First-principles data

cesium titanium oxide Cs₂Ti₆O₁₃ [C2/m] by hybrid DFT (HSE06) => computed band gap 4.16 eV
Bi3TeBr7 [P3m1] by r2SCAN+rVV10 => computed band gap 2.34 eV
Ti₂O(PO₄)₂ [P-1] by hybrid DFT (HSE06) => computed band gap 4.80 eV
LiPdInF6 [P42nm] by DFT (r2SCAN) => computed band gap 2.40 eV